Calculated properties

r2SCAN predicts that trigonal lutetium gold copper germanide (Lu2AuCuGe2) in P3m1 has a unit cell volume (6 atoms) of 113.0 Å³.